Calculated properties

compound, space group, case, method, remark, result, lab value
B2NP, "P-3m1, No. 164", -, GFN1-xTB (tight binding), -, lowest Γ-point phonon frequency excluding acoustic modes (imaginary reported as negative) 12.30 cm^-1, -
Ba4S3O, "Pm-3m, No. 221", -, PBEsol, -, computed bandgap 1.46 eV, -
Mg15Os6Sb2H36, Pm, -, HSE06, -, computed smallest valence-to-conduction band separation at the same k-point 2.30 eV, -
Ca2Cu3O4Br2, "I4/mmm, No. 139", -, r2SCAN+rVV10, -, mass per unit volume 4.53 g/cm3; cohesive energy Ec 4.49 eV/atom, -
ScNbSe4, "P2/m, No. 10", -, r²SCAN, the magnetic order is undecided, maximum local magnetic moment 0.05 μ_B; saturation magnetization 0.00 T; magnitude of the spin polarisation of the Fermi-level density of states 11 %; energy of the lowest non-ferromagnetic order relative to the ferromagnetic state 0.0 meV per magnetic atom, -
KCrTe3, "Cmcm, No. 63", -, r2SCAN+rVV10, -, enthalpy of formation -0.62 eV/atom, -
KAsS2, "R-3m, No. 166", -, PBEsol, doubtful, hole effective mass (harmonic mean over directions) 1.016 m0, -
Ba3Er4O9, "R3, No. 146", -, PBE, -, mass per unit volume 7.53 g/cm3; E_compound − E_competing phases -4 meV/atom, -
KNa2Li(SO4)2, "P3, No. 143", -, r²SCAN, without LO-TO splitting, top zone-centre optical mode 1198 cm^-1, -
Ga3SbSe2Br2, "Imm2, No. 44", -, "a calculation of effective masses (r2SCAN on HSE06's structure, without spin-orbit coupling)", or more, hole effective mass in the heaviest direction 50 m0, -
Cs4Au3F13, C2/m, -, r²SCAN, -, mass per unit volume 5.65 g/cm3; E_compound − E_competing phases 29 meV/atom; cohesive energy Ec 3.25 eV/atom, -
Sr2Bi2Ni3O12, P312, -, r²SCAN, -, mass per unit volume 5.91 g/cm3; E_compound − E_competing phases 68 meV/atom; cohesive energy Ec 4.41 eV/atom, -
SrMnO2, "Cmc21, No. 36", -, r2SCAN+U, -, enthalpy of formation -2.50 eV/atom, -
Ag2MnF6, "P-3m1, No. 164", -, PBE, -, mass per unit volume 5.33 g/cm3; E_compound − E_competing phases -13 meV/atom; cohesive energy Ec 3.53 eV/atom, -
AgC2N3, "P3121, No. 152", -, r²SCAN, -, high-frequency dielectric constant 3.84, -
SnBiSbS4, -, "2D form, two layers, parallel, S over Sb", LDA, doubtful, ionization potential (IP) 5.86 eV, -
2H delafossite CuCrO2, -, -, r²SCAN, -, bulk elastic modulus 173 GPa, "CuCrO2 (delafossite, rhombohedral, R-3m): bulk modulus = 156 GPa (powder, high-pressure XRD)"
KBaNiGa, "Cmcm, No. 63", -, r²SCAN, -, mass per unit volume 3.20 g/cm3; E_compound − E_competing phases 32 meV/atom; cohesive energy Ec 2.84 eV/atom; DOS at the Fermi level 0.69 per eV per atom, -
Fe2OCl4, C2/m, -, r²SCAN, -, enthalpy of formation -1.21 eV/atom, -
Ag2Mn3F12, "P-4m2, No. 115", -, PBE, -, volume 14.6 Å3/atom, -
MoTaC2, "P-3m1, No. 164", -, PET-OMat-S (machine-learned potential), -, elastic constant C44 191.1 GPa; Poisson's ratio from the Hill-averaged bulk and shear moduli 0.259; polycrystalline longitudinal sound velocity 6.814 km s⁻¹; vt (polycrystal) 3.887 km s⁻¹; ΘD (elastic) 576.1 K, -
rhombohedral GeTe, -, -2.4% biaxial strain in the (0001) plane, PBE, -, computed Eg^dir 0.673 eV, -
FeSiO2(OH)2, Pm, -, r2SCAN+U, -, volume 7.5 Å3/atom, -
Pa3Ta, "Pm-3m, No. 221", (111) surface, PBE, -, work function 3.50 eV, -
Pt5ZnP, "P4/mmm, No. 123", -, r²SCAN, -, volume 15.0 Å3/atom, -
L12 NbRh3, -, -, PBEsol, -, enthalpy of formation -0.55 eV/atom, -
UTiO5, "Pma2, No. 28", -, r2SCAN+rVV10, -, computed bandgap 1.30 eV, -
TlZr2O5F, Cm, -, r2SCANh, -, volume 12.1 Å3/atom, -
In2NP, "P3m1, No. 156", -, PET-OMAD-S (machine-learned potential), -, bulk elastic modulus 85 GPa, -
SrCu2Sb2, "P4/nmm, No. 129", -, r²SCAN, -, volume 22.4 Å3/atom, -
K4ZnAs2, "R-3m, No. 166", -1% biaxial strain in the (0001) plane, PBEsol, -, E(ε) − E(0) 0.946 meV/atom; average of the two in-plane principal stresses (tension taken as positive) -0.389 GPa, -
KMn(SeO4)2, "P-1, No. 2", -, r²SCAN, -, computed bandgap 1.25 eV, -